Formula & Space group & Functional & Result \\
\hline
GaAl2NP2 & Imm2 & r2SCAN meta-GGA & unit-cell volume 201.4 Å³; number of atoms in the cell 12 \\
SrC$_2$ & C2/m, #12 & HSE06 hybrid DFT & unit cell volume 232.1 Å³; number of formula units Z 4; volume per atom 19.34 Å³ \\
Mg$_2$SnPbS$_2$Se$_2$ & Cm, #8 & DFT (PBEsol) & conventional cell volume (Z = 2) 360.2 Å³; volume per atom 22.51 Å³ \\
Rb2Ba2O3 & C2/m & r2SCAN+rVV10 & conventional cell volume (14 atoms) 353.4 Å³ \\